First-principles data

Al₁₆As₁₅PS₄₈ (Cm)
functional: optB86b-vdW
volume of the conventional unit cell: 3424 Å³
number of formula units Z: 2

Ba₃Sr₄O₇ (Immm)
functional: SevenNet-0 (machine-learned potential)
unit-cell volume (Z = 2): 549.5 Å³

Ta₂Ru₂Ni₃Si₈ (R3m)
functional: PBEsol
cell volume V (hexagonal axes, 45 atoms): 656.7 Å³
volume per atom: 14.59 Å³

antifluorite Be₂C
functional: PBE+D3(BJ)
conventional cell volume: 79.27 Å³
number of formula units Z: 4

Zr₃ScIn₂Al₂ (I4mm)
functional: HSE06
conventional cell volume: 328.0 Å³
number of formula units Z: 2
volume per atom: 20.50 Å³

Cu2GeSiO6 (Pmma)
functional: r2SCAN+U
unit cell volume (20 atoms): 236.0 Å³

Co₉Ni₇H₄ (P3̄m1)
functional: r2SCAN
unit cell volume: 178.6 Å³
number of formula units Z: 1

TlVTe₃ (C222₁)
functional: PBEsol
cell volume (20 atoms): 556.9 Å³

FeSO₄ (Pnma)
functional: LAK
unit cell volume: 288.2 Å³
number of atoms in the cell: 24

Ca₂Au₂Pb (P4/mbm)
functional: r2SCAN
cell volume: 248.9 Å³
number of atoms in the cell: 10
volume per atom: 24.89 Å³

LaY₄Au (P4/mmm)
functional: optB86b-vdW
cell volume V: 175.1 Å³
number of formula units Z: 1

BaNb₃VO₆ (Pmmm)
functional: r2SCAN
cell volume V (Z = 1): 138.6 Å³
volume per atom: 12.60 Å³

MgPd5Pt6 (Immm)
functional: r2SCAN
cell volume V: 362.2 Å³
number of atoms in the cell: 24

Ru2RhCoAl4 (P4/mmm)
functional: SevenNet-l3i5 (machine-learned potential)
cell volume V (Z = 1): 104.9 Å³
volume per atom: 13.12 Å³

RhB (P6₃/mmc)
functional: PBEsol
cell volume V: 40.16 Å³
number of atoms in the cell: 4
volume per atom: 10.04 Å³

Sc2OsZn (Fm-3m)
functional: r2SCAN
conventional cell volume (Z = 4): 274.9 Å³

LiYbSe2 (R-3m)
functional: BEEF-vdW
unit cell volume (hexagonal axes): 271.3 Å³
number of formula units Z: 3

SrFeSnBi (I4/mmm)
functional: MACE-MPA-0 (machine-learned potential)
unit cell volume: 431.9 Å³
number of atoms in the cell: 16

SrBi₂TiO₆ (R32)
functional: AM05
unit cell volume (hexagonal axes, Z = 3): 490.2 Å³
volume per atom: 16.34 Å³

ordered CsPbBr₁.₅I₁.₅ (Pmmm)
functional: PBE
volume of the unit cell (10 atoms): 479.9 Å³

LuAlH₄F₂ (I4/mmm)
functional: PBEsol
volume of the unit cell: 221.9 Å³
number of formula units Z: 2
volume per atom: 13.87 Å³

MgHfNi₂ (Cmmm)
functional: r2SCAN
unit cell volume (Z = 2): 121.7 Å³

Pb2Si3 (R-3m)
functional: PET-OMAD-S (machine-learned potential)
volume of the conventional unit cell (hexagonal axes): 821.0 Å³
number of atoms in the cell: 30
volume per atom: 27.37 Å³

PtVO₄ (Pc)
functional: r2SCAN+U
unit-cell volume (12 atoms): 122.8 Å³

ScTe2 (P-3m1)
functional: LDA
cell volume (Z = 1): 81.90 Å³

CdI2-type MgBr₂
functional: r2SCAN+rVV10
conventional cell volume: 79.35 Å³
number of atoms in the cell: 3

SrCaMgAs2 (Cmc21)
functional: r2SCAN+rVV10
unit cell volume (20 atoms): 525.6 Å³
volume per atom: 26.28 Å³

ScBe₂ (P6/mmm)
functional: r2SCAN
cell volume: 41.40 Å³
number of atoms in the cell: 3

Hg₄ZnTe₅ (R3m)
functional: Stillinger-Weber (force field)
conventional cell volume (hexagonal axes): 975.2 Å³
number of formula units Z: 3

SrSbH (P2₁/m)
functional: HSE06
unit-cell volume (6 atoms): 158.0 Å³

Ta₃In₅ (Im3̄m)
functional: PBEsol
unit cell volume: 313.9 Å³
number of atoms in the cell: 16

Co2Ni3CuAl6 (Cm)
functional: PBE
unit cell volume (Z = 2): 291.3 Å³